Simulation summary

formula	space group	functional	result
monoclinic Y$_6$GeC$_2$S$_3$	C2/m, #12	r²SCAN	volume of the unit cell 494.4 Å³; number of formula units Z 2; volume per atom 20.60 Å³
hexagonal ZrWC$_2$	P$\bar{6}$m2, #187	r²SCAN	unit-cell volume (4 atoms) 45.51 Å³
tetragonal Ga$_3$AlN$_4$	P$\bar{4}$m2, #115	GGA-PBEsol	unit cell volume (8 atoms) 89.10 Å³
trigonal RbLiTeF$_6$	P312, #149	PBEsol+D3	unit cell volume 157.4 Å³; number of atoms in the cell 9
cubic TaRuH$_3$	Pm$\bar{3}$m, #221	r²SCAN	unit cell volume (5 atoms) 40.55 Å³; volume per atom 8.110 Å³
cubic perovskite BaNbO$_3$	Pm$\bar{3}$m, #221	AM05	unit cell volume 68.24 Å³; number of atoms in the cell 5
cubic Rb$_2$ScO$_6$Cl	Fm$\bar{3}$m, #225	r²SCAN	unit-cell volume (Z = 4) 475.8 Å³
tetragonal W$_2$MoGeSi$_5$	I4mm, #107	PET-MAD-S 1.6 (machine-learned potential)	cell volume (Z = 2) 244.7 Å³
tetragonal Sr$_2$TiNbO$_6$	P4/mmm, #123	r²SCAN	volume of the conventional unit cell (Z = 1) 125.8 Å³; volume per atom 12.58 Å³
ilmenite-type MgGeO3	R-3	DFT-LDA	volume of the conventional unit cell (hexagonal axes) 283.8 Å³; number of atoms in the cell 30
C11b NbSi2	I4/mmm	r²SCAN	cell volume V 87.91 Å³; number of atoms in the cell 6
orthorhombic MoO$_3$	Pmc2$_1$, #26	r2SCAN+rVV10	unit cell volume (Z = 2) 109.1 Å³
AgAuCuSbTe4	P222	PBEsol+D3(BJ)	cell volume V 194.7 Å³; number of formula units Z 1
tetragonal TlSe	I4/mcm	r2SCANh	unit-cell volume (Z = 8) 467.5 Å³
monoclinic La$_8$Au$_2$C	C2/m, #12	r²SCAN	unit cell volume (22 atoms) 709.7 Å³
orthorhombic Ra$_2$SrS$_3$	Immm, #71	GGA-PBEsol	cell volume V 384.4 Å³; number of atoms in the cell 12